Calculated properties

Ag2Al2SeS3 (C2), temperature: 300, carriers: holes, doping: 19; AMSET in r2SCAN with spin-orbit coupling; AMSET hole drift mobility at T = 300 K: 7 cm2/V·s; AMSET-predicted Seebeck coefficient α at nh = 10¹⁹ cm⁻³ and T = 300 K: 473 μV/K; maximum p-type power factor at 300 K from AMSET: 19.9 μW/(cm K²)